Calculated properties

When RbK₂AsO₄ in I-42m, No. 121 is calculated with r²SCAN, the formation energy is -1.84 eV per atom.